Calculated properties

VIr$_3$Ga$_2$ (P4/mmm), under an applied pressure of 5 GPa / HSE06 (remark: doubtful) / elastic stiffness coefficient c$_{11}$: 491.9 GPa
HfSi2C3 (P3m1) / MACE-MPA-0 (machine-learned potential) (remark: doubtful: the cell is unstable against strain in DFT) / elastic stiffness coefficient c$_{11}$: 253.0 GPa / elastic stiffness coefficient c$_{12}$: 141.9 GPa / elastic stiffness coefficient c$_{13}$: 86.53 GPa / elastic stiffness coefficient c$_{33}$: 316.4 GPa / elastic stiffness coefficient c$_{44}$: -71.07 GPa
Pd2Ni3Sn2 (R-3m) / MACE-MPA-0 (machine-learned potential) / elastic stiffness coefficient c$_{11}$: 227.0 GPa / elastic stiffness coefficient c$_{12}$: 130.0 GPa / elastic stiffness coefficient c$_{13}$: 86.22 GPa / elastic stiffness coefficient c$_{33}$: 184.8 GPa / elastic stiffness coefficient c$_{44}$: 8.89 GPa
CuZn$_7$ (R-3m) / SevenNet-0 (machine-learned potential) / elastic stiffness coefficient c$_{11}$: 83.70 GPa / elastic stiffness coefficient c$_{12}$: 75.97 GPa / elastic stiffness coefficient c$_{13}$: 80.74 GPa / elastic stiffness coefficient c$_{33}$: 88.41 GPa / elastic stiffness coefficient c$_{44}$: 8.49 GPa / maximum zone-centre vibrational frequency of the computational cell: 185.9 cm^-1
scandium aluminate (ScAlO$_3$) (R-3c) / r2SCAN (remark: doubtful: the cell is unstable against strain in DFT) / elastic stiffness coefficient c$_{11}$: 187.1 GPa / elastic stiffness coefficient c$_{12}$: 445.8 GPa / elastic stiffness coefficient c$_{13}$: 95.48 GPa / elastic stiffness coefficient c$_{33}$: 347.1 GPa / elastic stiffness coefficient c$_{44}$: 115.6 GPa
CoFe2O4 (Imma) / HSEsol (remark: in the model cell's axes, which needn't be the real crystal's) / elastic stiffness coefficient c$_{11}$: 335 GPa / elastic stiffness coefficient c$_{12}$: 135 GPa / elastic stiffness coefficient c$_{13}$: 164 GPa / elastic stiffness coefficient c$_{33}$: 288 GPa / elastic stiffness coefficient c$_{44}$: 83.2 GPa / elastic stiffness coefficient c$_{66}$: 59.6 GPa
TiRhCuSn (F-43m) / PBEsol (remark: doubtful: the cell is unstable against strain in DFT) / elastic stiffness coefficient c$_{11}$: 165.1 GPa / elastic stiffness coefficient c$_{12}$: 175.9 GPa / elastic stiffness coefficient c$_{44}$: 70.70 GPa
inverse spinel magnesium indium sulfide (Imma) / revPBE+D3 (remark: in the model cell's axes, which needn't be the real crystal's) / elastic stiffness coefficient c$_{11}$: 124 GPa / elastic stiffness coefficient c$_{12}$: 37.9 GPa / elastic stiffness coefficient c$_{13}$: 64.7 GPa / elastic stiffness coefficient c$_{33}$: 90.9 GPa / elastic stiffness coefficient c$_{44}$: 38.6 GPa / elastic stiffness coefficient c$_{66}$: 13.0 GPa
beta-sodium borohydride (P4$_2$/nmc) / LDA (remark: in the model cell's axes, which needn't be the real crystal's) / elastic stiffness coefficient c$_{11}$: 53.5 GPa / elastic stiffness coefficient c$_{12}$: 12.0 GPa / elastic stiffness coefficient c$_{13}$: 13.7 GPa / elastic stiffness coefficient c$_{33}$: 57.6 GPa / elastic stiffness coefficient c$_{44}$: 10.4 GPa / elastic stiffness coefficient c$_{66}$: 12.4 GPa
Ag3UO4 (I4/mmm) / MACE-MPA-0 (machine-learned potential) / elastic stiffness coefficient c$_{11}$: 142.9 GPa / elastic stiffness coefficient c$_{12}$: 111.7 GPa / elastic stiffness coefficient c$_{13}$: 53.62 GPa / elastic stiffness coefficient c$_{33}$: 60.35 GPa / elastic stiffness coefficient c$_{44}$: -15.34 GPa
MnInSn (I4mm) / MACE-MPA-0 (machine-learned potential) (remark: doubtful: the cell is unstable against strain in DFT) / elastic stiffness coefficient c$_{11}$: 65.95 GPa / elastic stiffness coefficient c$_{12}$: 36.81 GPa / elastic stiffness coefficient c$_{13}$: 41.60 GPa / elastic stiffness coefficient c$_{33}$: 59.68 GPa / elastic stiffness coefficient c$_{44}$: -29.61 GPa
CdBi$_3$N (Pm-3m) / MACE-MPA-0 (machine-learned potential) / elastic stiffness coefficient c$_{11}$: 107.9 GPa / elastic stiffness coefficient c$_{12}$: 52.07 GPa / elastic stiffness coefficient c$_{44}$: -4.11 GPa